Task: estimate the r2SCAN result for CaLaAl4 (F-43m).
Answer: formation energy per atom -0.4 eV atom⁻¹

Task: estimate the r2SCAN+rVV10 result for monoclinic AgHoSrTe3 (P2_1/m).
Answer: formation energy per atom -1.4 eV atom⁻¹

Q: What does r2SCAN+D3(BJ)-ATM give for tetragonal Hf3Si (I-4)?
A: The formation energy per atom is -0.6 eV atom⁻¹.

Q: What does r2SCAN+U give for Na2CuMgF6 (P21/c)?
A: The formation energy per atom is -2.9 eV atom⁻¹.